Simulation summary

CaZn2(PO4)2 [P-1], mobile holes (h⁺) by HSE06 + spin-orbit coupling (remark: The holes are so heavy that they may hop rather than move in bands, which the calculation assumes) => S at carrier concentration 1e+18 cm⁻³ and T = 900 K 798 μV/K, S at carrier concentration 1e+19 cm⁻³ and T = 900 K 600 μV/K, S at carrier concentration 1e+20 cm⁻³ and T = 900 K 401 μV/K, S at carrier concentration 1e+21 cm⁻³ and T = 900 K 204 μV/K
CaAu2F12 [P-4m2], holes by r2SCAN + spin-orbit coupling => S at carrier concentration 1e+18 cm⁻³ and T = 900 K 810 μV/K, S at carrier concentration 1e+19 cm⁻³ and T = 900 K 612 μV/K, S at carrier concentration 1e+20 cm⁻³ and T = 900 K 414 μV/K, S at carrier concentration 1e+21 cm⁻³ and T = 900 K 214 μV/K
Y2Ge2O7 [C2/m], mobile holes (h⁺) by HSE06 + spin-orbit coupling => S at carrier concentration 1e+18 cm⁻³ and T = 900 K 835 μV/K, S at carrier concentration 1e+19 cm⁻³ and T = 900 K 637 μV/K, S at carrier concentration 1e+20 cm⁻³ and T = 900 K 439 μV/K, S at carrier concentration 1e+21 cm⁻³ and T = 900 K 244 μV/K
CuAlTeSe [Cc], mobile holes (h⁺) by r2SCAN + spin-orbit coupling => S at carrier concentration 1e+18 cm⁻³ and T = 900 K 692 μV/K, S at carrier concentration 1e+19 cm⁻³ and T = 900 K 494 μV/K, S at carrier concentration 1e+20 cm⁻³ and T = 900 K 307 μV/K, S at carrier concentration 1e+21 cm⁻³ and T = 900 K 156 μV/K
KAg2PS4 [I-42m], electron carriers by HSE06 + spin-orbit coupling => S at carrier concentration 1e+18 cm⁻³ and T = 900 K -469 μV/K, S at carrier concentration 1e+19 cm⁻³ and T = 900 K -276 μV/K, S at carrier concentration 1e+20 cm⁻³ and T = 900 K -116 μV/K
Na2GeS3 [P21/c], mobile holes (h⁺) by r2SCAN + spin-orbit coupling => S at carrier concentration 1e+18 cm⁻³ and T = 900 K 718 μV/K, S at carrier concentration 1e+19 cm⁻³ and T = 900 K 520 μV/K, S at carrier concentration 1e+20 cm⁻³ and T = 900 K 325 μV/K, S at carrier concentration 1e+21 cm⁻³ and T = 900 K 148 μV/K
CuHg2InS4 [Pmn21], electron carriers by r2SCAN + spin-orbit coupling (remark: The undoped crystal's own electrons and holes change the coefficient by 10 μV/K or more up to 10¹⁸ per cm³ at 300 K, up to 10¹⁹ at 600 K and up to 10¹⁹ at 900 K, and the second set's often at heavier doping and lower temperature too. Those values hang on the gap, and on giving electrons and holes the same relaxation time. r2SCAN usually makes a gap too narrow. HSE06 gives these bands a gap of 0.73 eV) => S at carrier concentration 1e+18 cm⁻³ and T = 900 K -82 μV/K, S at carrier concentration 1e+19 cm⁻³ and T = 900 K -90 μV/K
ordered In0.875Al0.125P [F-43m], electron carriers by HSE06 + spin-orbit coupling => S at carrier concentration 1e+18 cm⁻³ and T = 900 K -372 μV/K, S at carrier concentration 1e+19 cm⁻³ and T = 900 K -190 μV/K, S at carrier concentration 1e+20 cm⁻³ and T = 900 K -105 μV/K
CaScO(BO3) [Pnma], electron carriers by r2SCAN + spin-orbit coupling => S at carrier concentration 1e+18 cm⁻³ and T = 900 K -766 μV/K, S at carrier concentration 1e+19 cm⁻³ and T = 900 K -568 μV/K, S at carrier concentration 1e+20 cm⁻³ and T = 900 K -370 μV/K, S at carrier concentration 1e+21 cm⁻³ and T = 900 K -176 μV/K
LuCuO2 [R-3m], electron carriers by HSE06 + spin-orbit coupling => S at carrier concentration 1e+18 cm⁻³ and T = 900 K -710 μV/K, S at carrier concentration 1e+19 cm⁻³ and T = 900 K -512 μV/K, S at carrier concentration 1e+20 cm⁻³ and T = 900 K -319 μV/K, S at carrier concentration 1e+21 cm⁻³ and T = 900 K -148 μV/K
paracelsian (BaAl2Si2O8), electron carriers by HSE06 + spin-orbit coupling => S at carrier concentration 1e+18 cm⁻³ and T = 900 K -540 μV/K, S at carrier concentration 1e+19 cm⁻³ and T = 900 K -343 μV/K, S at carrier concentration 1e+20 cm⁻³ and T = 900 K -161 μV/K
orthorhombic Sr2Ge [Pnma], electron carriers by r2SCAN + spin-orbit coupling (remark: The undoped crystal's own electrons and holes change the coefficient by 10 μV/K or more up to 10¹⁹ per cm³ at 900 K, and the second set's often at heavier doping and lower temperature too. Those values hang on the gap, and on giving electrons and holes the same relaxation time. r2SCAN usually makes a gap too narrow) => S at carrier concentration 1e+18 cm⁻³ and T = 900 K -323 μV/K, S at carrier concentration 1e+19 cm⁻³ and T = 900 K -330 μV/K, S at carrier concentration 1e+20 cm⁻³ and T = 900 K -180 μV/K, S at carrier concentration 1e+21 cm⁻³ and T = 900 K -109 μV/K
CaAgInF6 [P42nm], electrons by r2SCAN + spin-orbit coupling => S at carrier concentration 1e+18 cm⁻³ and T = 900 K -562 μV/K, S at carrier concentration 1e+19 cm⁻³ and T = 900 K -366 μV/K, S at carrier concentration 1e+20 cm⁻³ and T = 900 K -180 μV/K
kesterite-type Cu2ZnSiSe4, mobile holes (h⁺) by HSE06 + spin-orbit coupling => S at carrier concentration 1e+18 cm⁻³ and T = 900 K 721 μV/K, S at carrier concentration 1e+19 cm⁻³ and T = 900 K 523 μV/K, S at carrier concentration 1e+20 cm⁻³ and T = 900 K 329 μV/K, S at carrier concentration 1e+21 cm⁻³ and T = 900 K 158 μV/K
BiInS2 [C2/c], holes by r2SCAN + spin-orbit coupling (remark: The undoped crystal's own electrons and holes change the coefficient by 10 μV/K or more up to 10²¹ per cm³ at 300 K, up to 10²¹ at 600 K and up to 10²¹ at 900 K, and the second set's often at heavier doping and lower temperature too. Those values, of which some even have their sign reversed, hang on the overlap, and on giving electrons and holes the same relaxation time. r2SCAN can close a real gap. HSE06 gives these bands no gap) => S at carrier concentration 1e+18 cm⁻³ and T = 900 K -6 μV/K, S at carrier concentration 1e+19 cm⁻³ and T = 900 K -6 μV/K, S at carrier concentration 1e+20 cm⁻³ and T = 900 K -6 μV/K
hexagonal La2O3 [P-3m1], holes by HSE06 + spin-orbit coupling => S at carrier concentration 1e+18 cm⁻³ and T = 900 K 879 μV/K, S at carrier concentration 1e+19 cm⁻³ and T = 900 K 681 μV/K, S at carrier concentration 1e+20 cm⁻³ and T = 900 K 483 μV/K, S at carrier concentration 1e+21 cm⁻³ and T = 900 K 285 μV/K
BaCa2MgSi2O8 [P-3m1], mobile holes (h⁺) by r2SCAN + spin-orbit coupling => S at carrier concentration 1e+18 cm⁻³ and T = 900 K 844 μV/K, S at carrier concentration 1e+19 cm⁻³ and T = 900 K 646 μV/K, S at carrier concentration 1e+20 cm⁻³ and T = 900 K 448 μV/K, S at carrier concentration 1e+21 cm⁻³ and T = 900 K 257 μV/K
BaAu2F8 [I-4], mobile holes (h⁺) by r2SCAN + spin-orbit coupling (remark: The holes are so heavy that they may hop rather than move in bands, which the calculation assumes) => S at carrier concentration 1e+18 cm⁻³ and T = 900 K 857 μV/K, S at carrier concentration 1e+19 cm⁻³ and T = 900 K 658 μV/K, S at carrier concentration 1e+20 cm⁻³ and T = 900 K 460 μV/K, S at carrier concentration 1e+21 cm⁻³ and T = 900 K 260 μV/K
Bi3ScS6 [R-3], holes by HSE06 + spin-orbit coupling => S at carrier concentration 1e+18 cm⁻³ and T = 900 K 769 μV/K, S at carrier concentration 1e+19 cm⁻³ and T = 900 K 571 μV/K, S at carrier concentration 1e+20 cm⁻³ and T = 900 K 373 μV/K, S at carrier concentration 1e+21 cm⁻³ and T = 900 K 175 μV/K
O3-NaRhO2 [R-3m], electron carriers by HSE06 + spin-orbit coupling => S at carrier concentration 1e+18 cm⁻³ and T = 900 K -781 μV/K, S at carrier concentration 1e+19 cm⁻³ and T = 900 K -583 μV/K, S at carrier concentration 1e+20 cm⁻³ and T = 900 K -386 μV/K, S at carrier concentration 1e+21 cm⁻³ and T = 900 K -197 μV/K
Sc2(CN2)3 [R-3c], holes by HSE06 + spin-orbit coupling => S at carrier concentration 1e+18 cm⁻³ and T = 900 K 855 μV/K, S at carrier concentration 1e+19 cm⁻³ and T = 900 K 657 μV/K, S at carrier concentration 1e+20 cm⁻³ and T = 900 K 458 μV/K, S at carrier concentration 1e+21 cm⁻³ and T = 900 K 259 μV/K
WO2(TeO3) [Cc], mobile holes (h⁺) by HSE06 + spin-orbit coupling => S at carrier concentration 1e+18 cm⁻³ and T = 900 K 744 μV/K, S at carrier concentration 1e+19 cm⁻³ and T = 900 K 546 μV/K, S at carrier concentration 1e+20 cm⁻³ and T = 900 K 349 μV/K, S at carrier concentration 1e+21 cm⁻³ and T = 900 K 165 μV/K
Na4SiO4 [P-1], electron carriers by r2SCAN + spin-orbit coupling => S at carrier concentration 1e+18 cm⁻³ and T = 900 K -542 μV/K, S at carrier concentration 1e+19 cm⁻³ and T = 900 K -345 μV/K, S at carrier concentration 1e+20 cm⁻³ and T = 900 K -162 μV/K
Ir3Ge7 [Im-3m], electron carriers by HSE06 + spin-orbit coupling => S at carrier concentration 1e+18 cm⁻³ and T = 900 K 43 μV/K, S at carrier concentration 1e+19 cm⁻³ and T = 900 K 42 μV/K, S at carrier concentration 1e+20 cm⁻³ and T = 900 K 31 μV/K, S at carrier concentration 1e+21 cm⁻³ and T = 900 K -53 μV/K